DFT results

| compound | symmetry | system | theory | remark | result |
|---|---|---|---|---|---|
| ScYLi2S4 | P2/m | - | DFT (r2SCAN) | - | static dielectric constant 20.6 |
| MgZnAl3 | P21/m | - | DFT (r2SCAN) | - | size of the Zn NMR quadrupolar coupling CQ 10.3 MHz; highest nuclear quadrupole resonance frequency of zinc 2.78 MHz |
| kesterite-type ZnAg2GeSe4 | - | v_{Ge} defect | r2SCAN with HSE06 band edges | further charges may be stable | (2+/1+) level relative to the valence band maximum 0.37 eV; (2+/1+) level's depth below the conduction band minimum 0.88 eV; (1+/0) level relative to the valence band maximum 0.51 eV; (1+/0) level's depth below the conduction band minimum 0.75 eV; (0/1−) level relative to the valence band maximum 1.04 eV; (0/1−) level's depth below the conduction band minimum 0.22 eV |
| CaNi2O4 | P2/c | at 300 K | r2SCAN+U | - | Λ_median of heat-carrying phonons 41 nm; median velocity of the phonons responsible for heat conduction 4.1 km/s; median relaxation time of heat-carrying phonons 8.5 ps |
| RuCu2O5 | C2/c | - | DFT (r2SCAN) | - | ρ_calc 6.54 g/cc; E_hull (compound itself excluded from the hull) 51 meV per atom; cohesive energy of the solid 4.34 eV/atom; density of states at the Fermi level 0.26 per eV per atom |
| TiSi2/3C-SiC(001) Schottky contact | - | - | r2SCAN with HSE06 band edges | this method failed its lab check | electron barrier height 0.22 eV; hole barrier height 2.00 eV |
| AuCoSrP | P4/nmm | - | DFT (r2SCAN) | - | formation energy from the elements -0.77 eV/atom |
| 9R perovskite barium metasilicate | - | - | r2SCAN+U, at the ground state's structure | - | Ce(III) 5d level depth below EC (est.) 0.01 eV |
| Zn4PdY | Cmcm | - | DFT (r2SCAN) | - | density of states at the Fermi energy 0.46 per eV per atom |
| MgSrBaAs2 | Cmc21 | p-type conduction | HSE06+SOC | - | Seebeck coefficient at 600 K and a carrier concentration of 1e+18 cm⁻³ 574 uV/K; Seebeck coefficient at 600 K and a carrier concentration of 1e+19 cm⁻³ 379 uV/K; Seebeck coefficient at 600 K and a carrier concentration of 1e+20 cm⁻³ 204 uV/K; Seebeck coefficient at 600 K and a carrier concentration of 1e+21 cm⁻³ 74 uV/K |
| Ni3Ca2Li3N3 | P-62m | - | DFT (r2SCAN) | - | V/N 14.6 Å3/atom |
| InZnMg2 | P4/mmm | - | DFT (r2SCAN) | - | bulk modulus B 52 GPa |
| HoRh2Ge2 | I4/mmm | - | DFT (r2SCAN) | metallic, and in good metals electrons carry most of the heat | electronic thermal conductivity κe at 300 K estimated using the Wiedemann-Franz law 26 W m-1 K-1; ratio of bulk to shear moduli (K/G) 2.11; longitudinal elastic wave velocity (vl) 4.95 km/s; transverse speed of sound 2.67 km/s; vm 2.98 km/s; θ_Debye 343 K; κph,min 0.86 W m-1 K-1 |
| barium magnesium tantalate | P-3m1 | - | r2SCANh | - | theoretical minimum direct band gap 4.92 eV |
| CeLaSbBr2 | P3m1 | - | r2SCAN+rVV10 | - | Fermi-level density of states g(EF) in the presence of SOC 0.58 per eV per atom |
| HfInNaF6 | P-31c | - | DFT (r2SCAN) | - | ab-plane hole mass 5.4 m_e; c-axis hole effective mass 1.9 m_e |
| ScCu2Si | Cmcm | - | DFT (r2SCAN) | - | volume-normalized absorption cross section of a small nanosphere in water (400–700 nm) 16 μm²/μm³; volume-normalized absorption cross section of a small nanosphere in water (700–1350 nm) 5.9 μm²/μm³ |
| Ba2AlSe4 | P21/m | - | hybrid DFT (HSE06) | - | theoretical bandgap 0.00 eV |
| RuLaRa2O6 | Fm-3m | - | r2SCAN shifted to the HSE06 gap | - | n(0) 2.25; ε∞ 5.07; refractive index n (λ = 589 nm) 2.38; direct-transition absorption onset at α = 1 × 10⁴ cm⁻¹ 2.94 eV; theoretical optical absorption onset relative to Eg 0.59 eV; direct-transition absorption onset at α = 10 × 10⁴ cm⁻¹ 3.04 eV |
| BaSi2O5 | Pnma | - | DFT (r2SCAN) | - | upper limit of the phonon spectrum 1175 cm-1; average phonon frequency ⟨ω⟩ 474 cm-1; Debye characteristic temperature from the first moment of the phonon spectrum 909 K; largest gap in the vibrational density of states (VDOS) 169 cm-1; zero-point energy 88.2 meV per atom; specific heat cv at 298 K 0.483 J g⁻¹ K⁻¹ |
| V2CoRh9 | P4/mmm | - | DFT (r2SCAN) | - | formation energy from the elements -0.27 eV/atom |
| calcium pentafluoroaluminate | P21/c | p-type conduction | r2SCAN+SOC | The holes are so heavy that they may hop rather than move in bands, which the calculation assumes | peak thermoelectric power factor per relaxation time at 300 K 7.7 ×10¹⁰ W/(m K² s); peak thermoelectric power factor per relaxation time at 600 K 7.1 ×10¹⁰ W/(m K² s); peak thermoelectric power factor per relaxation time at 900 K 5.7 ×10¹⁰ W/(m K² s) |
| PdCaP | P63/mmc | +2% isotropic strain within the (10-10) plane | DFT (r2SCAN) | - | V/N 20.5 Å3/atom |
| YO(OH) | P21/m | H and O on each other's sites, charge: 0 | DFT (r2SCAN) | ends as another defect, in which an exchanged atom lies far from the site that it was given | site-exchange energy for two neighboring atoms 5.22 eV |